compound, space group, system, method, remark, result
O₁₂Tm₆U, "R3̄, rhombohedral", "uranium-on-thulium antisite (U_{Tm}), in the growth that favours it most", r2SCAN with HSE06 band edges, further charges may be stable, formation energy with Fermi level at valence band top (charge +3) -7.55 eV; formation energy with Fermi level at valence band top (charge +2) -5.92 eV; formation energy with Fermi level at valence band top (charge +1) -2.70 eV
BaGe₄O₉, "P321, trigonal", "fluorine incorporated on the oxygen sublattice (F_{O}), site 6g at 0.11 0.79 0.69, in the growth that favours it most", r2SCAN with HSE06 band edges, -, formation energy with Fermi level at valence band top (charge +1) -2.26 eV; formation energy with Fermi level at valence band top (charge -1) 5.49 eV
O₅SiSrTi, "C2/c, monoclinic", "hydrogen in an interstitial position (Hᵢ), in the growth that favours it most", r2SCAN with HSE06 band edges, further charges may be stable, formation energy with Fermi level at valence band top (charge +1) -2.43 eV; formation energy with Fermi level at valence band top (charge 0) 1.27 eV; formation energy with Fermi level at valence band top (charge -1) 6.48 eV
AgS₂Sc, "P3̄m1, trigonal", "scandium vacancy (V_{Sc}), in the growth that favours it most", r2SCAN with HSE06 band edges, -, formation energy with Fermi level at valence band top (charge +3) 2.33 eV; formation energy with Fermi level at valence band top (charge +1) 2.19 eV; formation energy with Fermi level at valence band top (charge 0) 2.95 eV; formation energy with Fermi level at valence band top (charge -1) 3.04 eV; formation energy with Fermi level at valence band top (charge -2) 3.15 eV; formation energy with Fermi level at valence band top (charge -3) 3.28 eV
BiGaIr2S6, P21/m, "Ir vacancy, site 2e at 0.25 0.25 0.75, in the growth that favours it most", r2SCAN with HSE06 band edges, -, formation energy with Fermi level at valence band top (charge +1) 2.29 eV; formation energy with Fermi level at valence band top (charge -3) 3.54 eV
BaNbSbO6, P-31c, "F on O's site, in the growth that favours it most", r2SCAN with HSE06 band edges, -, formation energy with Fermi level at valence band top (charge +1) -2.40 eV; formation energy with Fermi level at valence band top (charge -1) 4.74 eV
Sn(SO3)2, P21/c, "interstitial H, in the growth that favours it most", r2SCAN with HSE06 band edges, -, formation energy with Fermi level at valence band top (charge +1) -0.98 eV; formation energy with Fermi level at valence band top (charge 0) 2.36 eV; formation energy with Fermi level at valence band top (charge -1) 5.20 eV
CdZn2Te3, Cc, "F on Te's site, site 4a at 0.13 0.26 0.87, in the growth that favours it most", r2SCAN+rVV10 with HSE06 band edges, -, formation energy with Fermi level at valence band top (charge +1) 0.80 eV; formation energy with Fermi level at valence band top (charge 0) 2.31 eV; formation energy with Fermi level at valence band top (charge -1) 3.02 eV
CaBr2·6H2O, P321, "O vacancy, site 3f at 0.8 0 0.5, in the growth that favours it most", r2SCAN+rVV10 with HSE06 band edges, further charges may be stable, formation energy with Fermi level at valence band top (charge 0) 1.76 eV
Rb2Pd3Se4, Fddd, "As on Se's site, in the growth that favours it most", r2SCAN+rVV10 with HSE06 band edges, -, formation energy with Fermi level at valence band top (charge +1) 0.69 eV; formation energy with Fermi level at valence band top (charge 0) 0.92 eV; formation energy with Fermi level at valence band top (charge -1) 1.71 eV
Ga₂GeTe, "I4̄2d, tetragonal", "germanium self-interstitial (Geᵢ), in the growth that favours it most", r2SCAN+rVV10 with HSE06 band edges, further charges may be stable, formation energy with Fermi level at valence band top (charge +2) 1.95 eV; formation energy with Fermi level at valence band top (charge +1) 2.79 eV; formation energy with Fermi level at valence band top (charge 0) 3.01 eV; formation energy with Fermi level at valence band top (charge -1) 3.89 eV; formation energy with Fermi level at valence band top (charge -2) 4.65 eV
α-BLi₃O₃, -, "cobalt incorporated on the lithium sublattice (Co_{Li}), site 4e at 0.01 0.23 0.48, in the growth that favours it most", r2SCAN with HSE06 band edges, -, formation energy with Fermi level at valence band top (charge +3) -2.10 eV; formation energy with Fermi level at valence band top (charge +2) -2.58 eV; formation energy with Fermi level at valence band top (charge +1) -1.85 eV; formation energy with Fermi level at valence band top (charge 0) 1.89 eV; formation energy with Fermi level at valence band top (charge -1) 7.46 eV; formation energy with Fermi level at valence band top (charge -2) 14.10 eV
AgAs₃K₂Se₆, "P2₁/c, monoclinic", "fluorine incorporated on the selenium sublattice (F_{Se}), site 4e at 0.09 0.22 0.06, in the growth that favours it most", r2SCAN+rVV10 with HSE06 band edges, -, formation energy with Fermi level at valence band top (charge +1) 0.41 eV; formation energy with Fermi level at valence band top (charge 0) 1.80 eV; formation energy with Fermi level at valence band top (charge -1) 2.71 eV
Bi₂ClErO₄, "P4/mmm, tetragonal", "hydrogen in an interstitial position (Hᵢ), in the growth that favours it most", r2SCAN with HSE06 band edges, -, formation energy with Fermi level at valence band top (charge +1) -0.97 eV; formation energy with Fermi level at valence band top (charge 0) 1.47 eV; formation energy with Fermi level at valence band top (charge -1) 4.67 eV
B3 BeTe, -, "nitrogen incorporated on the tellurium sublattice (N_{Te}), in the growth that favours it most", r2SCAN with HSE06 band edges, -, formation energy with Fermi level at valence band top (charge 0) 3.22 eV; formation energy with Fermi level at valence band top (charge -1) 3.35 eV
SnSr₂, "Pnma, orthorhombic", "hydrogen in an interstitial position (Hᵢ), in the growth that favours it most", r2SCAN with HSE06 band edges, further charges may be stable, formation energy with Fermi level at valence band top (charge +1) 0.83 eV; formation energy with Fermi level at valence band top (charge -1) 0.92 eV
AsMg₂P₃Si₂, "C2, monoclinic", "carbon incorporated on the arsenic sublattice (C_{As}), in the growth that favours it most", r2SCAN with HSE06 band edges, further charges may be stable, formation energy with Fermi level at valence band top (charge -1) 3.35 eV
Ba₄O₁₀Sn₃, "I4/mmm, tetragonal", "potassium incorporated on the barium sublattice (K_{Ba}), site 4e at 0 0 0.3, in the growth that favours it most", r2SCAN with HSE06 band edges, -, formation energy with Fermi level at valence band top (charge +1) 1.44 eV; formation energy with Fermi level at valence band top (charge 0) 1.35 eV; formation energy with Fermi level at valence band top (charge -1) 2.06 eV
RbNaZn2P2, P-3m1, "interstitial P, in the growth that favours it most", r2SCAN with HSE06 band edges, further charges may be stable, formation energy with Fermi level at valence band top (charge +1) 2.00 eV; formation energy with Fermi level at valence band top (charge 0) 1.85 eV; formation energy with Fermi level at valence band top (charge -1) 2.19 eV; formation energy with Fermi level at valence band top (charge -2) 4.29 eV; formation energy with Fermi level at valence band top (charge -3) 6.33 eV
La₂O₆PdZn, "P2₁/c, monoclinic", "zinc vacancy (V_{Zn}), in equilibrium with the phases into which the crystal would decompose", r2SCAN with HSE06 band edges, -, formation energy with Fermi level at valence band top (charge +1) 3.97 eV; formation energy with Fermi level at valence band top (charge -1) 4.47 eV; formation energy with Fermi level at valence band top (charge -2) 4.93 eV
IrF3, R-3c, "Ir vacancy, in the growth that favours it most", r2SCAN with HSE06 band edges, -, formation energy with Fermi level at valence band top (charge -3) 6.93 eV
monoclinic Ba₂O₄Ti, -, "carbon incorporated on the oxygen sublattice (C_{O}), site 4e at 0.14 0.68 0.64, in the growth that favours it most", r2SCAN with HSE06 band edges, further charges may be stable, formation energy with Fermi level at valence band top (charge -2) 11.18 eV
6H-SZn, -, "zinc self-interstitial (Znᵢ), in the growth that favours it most", r2SCAN with HSE06 band edges, further charges may be stable, formation energy with Fermi level at valence band top (charge +2) -1.29 eV; formation energy with Fermi level at valence band top (charge +1) 0.97 eV; formation energy with Fermi level at valence band top (charge 0) 3.36 eV
Ag₆O₂₀Te₄W₃, "C2/c, monoclinic", "hydrogen in an interstitial position (Hᵢ), in equilibrium with the phases into which the crystal would decompose", r2SCAN with HSE06 band edges, -, formation energy with Fermi level at valence band top (charge +1) -1.17 eV; formation energy with Fermi level at valence band top (charge -1) 4.41 eV
Cs₂F₆Zr, "P3̄m1, trigonal", "hydrogen in an interstitial position (Hᵢ), in the growth that favours it most", r2SCAN with HSE06 band edges, -, formation energy with Fermi level at valence band top (charge +1) -3.90 eV; formation energy with Fermi level at valence band top (charge -1) 8.49 eV
pyrochlore O₇Sc₂Si₂, "Fd3̄m, cubic", "cerium incorporated on the scandium sublattice (Ce_{Sc}), in the growth that favours it most", r2SCAN with HSE06 band edges, -, formation energy with Fermi level at valence band top (charge +1) -1.41 eV; formation energy with Fermi level at valence band top (charge 0) 1.89 eV
GaPSiSr₂, "P2₁/m, monoclinic", "boron incorporated on the silicon sublattice (B_{Si}), in the growth that favours it most", r2SCAN+rVV10 with HSE06 band edges, -, formation energy with Fermi level at valence band top (charge +1) 2.65 eV; formation energy with Fermi level at valence band top (charge 0) 2.49 eV; formation energy with Fermi level at valence band top (charge -1) 2.82 eV
laurite (RuS₂), -, "fluorine incorporated on the sulfur sublattice (F_{S}), in the growth that favours it most", r2SCAN with HSE06 band edges, -, formation energy with Fermi level at valence band top (charge +1) -0.14 eV; formation energy with Fermi level at valence band top (charge 0) 1.06 eV; formation energy with Fermi level at valence band top (charge -1) 2.82 eV
Cu2ScInO4, P-3m1, "Cu vacancy, in the growth that favours it most", r2SCAN with HSE06 band edges, -, formation energy with Fermi level at valence band top (charge 0) 2.03 eV; formation energy with Fermi level at valence band top (charge -1) 2.08 eV
CuFSeSr, "P4/nmm, tetragonal", "chromium incorporated on the copper sublattice (Cr_{Cu}), in the growth that favours it most", r2SCAN with HSE06 band edges, -, formation energy with Fermi level at valence band top (charge +2) 1.14 eV; formation energy with Fermi level at valence band top (charge +1) 0.76 eV; formation energy with Fermi level at valence band top (charge 0) 1.57 eV; formation energy with Fermi level at valence band top (charge -1) 4.12 eV
cerussite (CO₃Pb), -, "chlorine incorporated on the oxygen sublattice (Cl_{O}), site 4c at 0.1 0.25 0.59, in the growth that favours it most", r2SCAN with HSE06 band edges, -, formation energy with Fermi level at valence band top (charge 0) 3.00 eV; formation energy with Fermi level at valence band top (charge -1) 5.08 eV
HgIn₄P₄S, "R3m, rhombohedral", "tin incorporated on the indium sublattice (Sn_{In}), site 3a at 0 0 0.4, in the growth that favours it most", r2SCAN+rVV10 with HSE06 band edges, -, formation energy with Fermi level at valence band top (charge +1) -0.45 eV; formation energy with Fermi level at valence band top (charge 0) 0.71 eV